Computed values

Task: estimate the r²SCAN result for Sc6OsTe2 (space group P-62m, no. 189).
Answer: formation energy relative to the convex hull 0.0 meV per atom, cohesive energy of the solid 4.88 eV atom⁻¹, total DOS at the Fermi energy 0.85 per eV per atom, Sommerfeld parameter γ from the bare DOS at E_F 18.09 mJ/(mol K²), theoretical density 5.94 g/cc and formation energy with SOC -0.777 eV atom⁻¹

Task: estimate the PBEsol+DMFT result for Zr6MnSn2 (space group P-62m, no. 189) (at 4 GPa).
Answer: electronic specific heat coefficient 27.846 mJ/(mol K²)

Q: What does PBEsol+DMFT give for Ta3Pd2 (space group I4/mmm, no. 139) (-1% biaxial strain in the (001) plane)?
A: The electronic specific heat coefficient is 8.615 mJ/(mol K²).

Task: estimate the r²SCAN result for amorphous Co49B26Fe25 (remark: a learned potential made the glass).
Answer: phonon entropy S_ph (T = 300 K) 2.84 k_B per atom and E_ZPE 52.5 meV per atom

Task: estimate the r²SCAN result for CSi7 (space group Pmm2, no. 25).
Answer: min. optical phonon freq. at Γ (imag. as negative) 139.4 1/cm, mean coefficient of linear thermal expansion at T = 300 K 3.288 ppm/K, Grüneisen parameter at 300 K 0.603, C_p(300 K) 150.32 J/(mol K) and third-law entropy at 298.15 K 132.56 J/(mol K)

Task: estimate the PBEsol+DMFT result for MgMoN2 (space group R-3m) (on the lattice of MgTiN2).
Answer: electronic specific heat coefficient 3.608 mJ/(mol K²)

Task: estimate the PBEsol+DMFT result for CoN (space group F-43m) (+1% biaxial strain in the (110) plane).
Answer: electronic specific heat coefficient 5.254 mJ/(mol K²)

Q: What does r²SCAN give for Mg16RhAl12 (space group R3m, no. 160)?
A: The formation energy relative to the convex hull is 44 meV per atom, the cohesive energy of the solid is 2.68 eV atom⁻¹, the total DOS at the Fermi energy is 0.35 per eV per atom, the Sommerfeld parameter γ from the bare DOS at E_F is 23.5 mJ/(mol K²) and the theoretical density is 2.43 g/cc.

Task: estimate the r²SCAN result for YPd4P2 (space group Cmmm).
Answer: formation energy relative to the convex hull 40 meV per atom, cohesive energy of the solid 4.78 eV atom⁻¹, total DOS at the Fermi energy 0.36 per eV per atom, Sommerfeld parameter γ from the bare DOS at E_F 6.02 mJ/(mol K²) and theoretical density 8.56 g/cc

Q: What does PET-MAD, harmonic, at constant volume, on a structure that the potential relaxed and DFT didn't give for Au2SnO4 (space group Amm2, no. 38)?
A: The harmonic heat capacity at 298 K by a learned potential is 135.8 J/(mol K).

Q: What does r²SCAN give for ordered Zr2Ga2.5Al0.5 (space group P4/m, no. 83)?
A: The formation energy relative to the convex hull is 91 meV per atom, the cohesive energy of the solid is 4.65 eV atom⁻¹, the total DOS at the Fermi energy is 0.49 per eV per atom, the Sommerfeld parameter γ from the bare DOS at E_F is 5.85 mJ/(mol K²) and the theoretical density is 6.68 g/cc.

Task: estimate the r²SCAN result for CaRh2Ga3 (space group Cmcm, no. 63).
Answer: formation energy relative to the convex hull 0.0 meV per atom, cohesive energy of the solid 4.31 eV atom⁻¹, total DOS at the Fermi energy 0.42 per eV per atom, Sommerfeld parameter γ from the bare DOS at E_F 5.94 mJ/(mol K²) and theoretical density 7.07 g/cc

Q: What does r2SCAN+rVV10 give for non-crystalline SiN0.429 (density 2.607 g/cm³) (remark: a learned potential made the glass)?
A: The phonon entropy S_ph (T = 300 K) is 1.83 k_B per atom and the E_ZPE is 83.6 meV per atom.

Q: What does PBEsol+DMFT give for TiSnPt3Se10 (space group P3m1, no. 156)?
A: The electronic specific heat coefficient is 4.92 mJ/(mol K²).

Task: estimate the r²SCAN result for FeRhIrGa (space group F-43m).
Answer: formation energy relative to the convex hull 1 meV per atom, cohesive energy of the solid 5.48 eV atom⁻¹, total DOS at the Fermi energy 0.53 per eV per atom, Sommerfeld parameter γ from the bare DOS at E_F 5.04 mJ/(mol K²), theoretical density 12.88 g/cc and formation energy with SOC -0.452 eV atom⁻¹

Q: What does r²SCAN give for verbeekite (palladium diselenide) (PdSe2)?
A: The phonon entropy at 50 K is 12.3 J/(mol K), the phonon entropy at 100 K is 38.1 J/(mol K), the phonon entropy at 200 K is 79.5 J/(mol K), the phonon entropy at 298 K is 107.4 J/(mol K), the phonon entropy at 600 K is 158.1 J/(mol K) and the phonon entropy at 1000 K is 196.2 J/(mol K).

Q: What does r²SCAN give for Y3Os (space group Pnma, no. 62)?
A: The formation energy relative to the convex hull is 0.0 meV per atom, the cohesive energy of the solid is 5.36 eV atom⁻¹, the total DOS at the Fermi energy is 0.70 per eV per atom, the Sommerfeld parameter γ from the bare DOS at E_F is 6.56 mJ/(mol K²), the theoretical density is 7.06 g/cc and the formation energy with SOC is -0.225 eV atom⁻¹.

Task: estimate the PBEsol+DMFT result for MgRu2P (space group Cmcm, no. 63).
Answer: electronic specific heat coefficient 5.500 mJ/(mol K²)

Task: estimate the r²SCAN result for a-FeCoB (atomic ratio Fe:Co:B = 60:24:16) (remark: a learned potential made the glass; some cells are partly ordered).
Answer: phonon entropy S_ph (T = 300 K) 3.14 k_B per atom and E_ZPE 46.3 meV per atom

Task: estimate the r²SCAN result for Y2CuZn3Ga4 (space group P-4m2, no. 115).
Answer: formation energy relative to the convex hull 31 meV per atom, cohesive energy of the solid 3.28 eV atom⁻¹, total DOS at the Fermi energy 0.32 per eV per atom, Sommerfeld parameter γ from the bare DOS at E_F 7.5 mJ/(mol K²) and theoretical density 6.74 g/cc

Q: What does PBEsol+DMFT give for PdNi2Zn (space group P4/mmm, no. 123)?
A: The electronic specific heat coefficient is 52.76 mJ/(mol K²).

Task: estimate the r²SCAN result for Ni2Zn (space group P2/m, no. 10).
Answer: formation energy relative to the convex hull 31 meV per atom, cohesive energy of the solid 3.73 eV atom⁻¹, total DOS at the Fermi energy 0.74 per eV per atom, Sommerfeld parameter γ from the bare DOS at E_F 5.25 mJ/(mol K²) and theoretical density 9.04 g/cc

Q: What does r²SCAN give for Y3RhAl3Ge2 (space group P-62m, no. 189)?
A: The formation energy relative to the convex hull is 0.0 meV per atom, the cohesive energy of the solid is 4.99 eV atom⁻¹, the total DOS at the Fermi energy is 0.26 per eV per atom, the Sommerfeld parameter γ from the bare DOS at E_F is 5.49 mJ/(mol K²) and the theoretical density is 5.60 g/cc.

Task: estimate the r²SCAN result for NbCoPt6 (space group C2/m).
Answer: formation energy relative to the convex hull 28 meV per atom, cohesive energy of the solid 6.07 eV atom⁻¹, total DOS at the Fermi energy 0.63 per eV per atom, Sommerfeld parameter γ from the bare DOS at E_F 11.84 mJ/(mol K²), theoretical density 18.15 g/cc and formation energy with SOC -0.391 eV atom⁻¹

Task: estimate the r2SCAN, quasi-harmonic to first order, at constant pressure, with the electrons' part, if any result for beryllium silicate (Be2SiO4) (space group I-4, no. 82).
Answer: r2SCAN-calculated heat capacity Cp at 300 K 95.2 J/(mol K)
In the lab, Be2SiO4 (phenacite, R-3) shows a heat capacity of 92.47 J/(mol K) (298 K).

Q: What does r²SCAN give for HfZr2Si2 (space group P4/mbm, no. 127)?
A: The formation energy relative to the convex hull is 0.0 meV per atom, the cohesive energy of the solid is 6.33 eV atom⁻¹, the total DOS at the Fermi energy is 0.72 per eV per atom, the Sommerfeld parameter γ from the bare DOS at E_F is 8.50 mJ/(mol K²), the theoretical density is 7.50 g/cc and the formation energy with SOC is -0.911 eV atom⁻¹.

Q: What does PBEsol+DMFT give for LaRu2B2 (space group I4/mmm, no. 139)?
A: The electronic specific heat coefficient is 5.770 mJ/(mol K²).

Task: estimate the r2SCAN+U+rVV10 result for Cs3Ag2MnCl8 (space group P-3m1).
Answer: formation energy relative to the convex hull 85 meV per atom, total DOS at the Fermi energy 0.16 per eV per atom, Sommerfeld parameter γ from the bare DOS at E_F 5.2 mJ/(mol K²) and theoretical density 3.71 g/cc

Task: estimate the PBEsol+DMFT result for a (0001) slab of WNi3 (space group P63/mmc, no. 194) (4.2 Å film).
Answer: electronic specific heat coefficient 8.400 mJ/(mol K²)

Task: estimate the PBEsol+DMFT result for Y2FeAu (space group P4/mmm) (+1.5% biaxial strain in the (001) plane, other dimensions held).
Answer: electronic specific heat coefficient 16.300 mJ/(mol K²)

Task: estimate the PBEsol result for BaMg2As2 (space group C2/m, no. 12).
Answer: mean coefficient of linear thermal expansion at T = 300 K 12.90 ppm/K, Grüneisen parameter at 300 K 1.286, C_p(300 K) 119.30 J/(mol K) and third-law entropy at 298.15 K 172.05 J/(mol K)

Task: estimate the r²SCAN result for Ce3Pr5N8 (space group R-3m, no. 166).
Answer: formation energy relative to the convex hull 4 meV per atom, total DOS at the Fermi energy 0.53 per eV per atom, Sommerfeld parameter γ from the bare DOS at E_F 20.0 mJ/(mol K²), theoretical density 7.51 g/cc and total magnetization excluding the 4f moments of praseodymium 0.00 μB per formula unit